Simulation summary

MACE-MPA-0+D3(BJ) (machine-learned potential) gives Mo3S2Se4 (Cm, no. 8) a volume of the conventional unit cell of 344.0 Å³ and a number of formula units Z of 2.
GGA-PBE gives EuMg (Cmcm) a volume of the conventional unit cell of 258.1 Å³ and a number of atoms in the cell of 8.